DFT results

Compound, Space group, Theory, Vzz(Sb) [×10²¹ V/m²], EFG asymmetry parameter η at the Sb site, Absolute value of eQV_zz/h at the antimony nucleus [MHz], Highest nuclear quadrupole resonance frequency of antimony [MHz]
monoclinic Ca4SbBr5, C2/m, r2SCAN+rVV10, -2.74, 0.52, 36.0, 10.3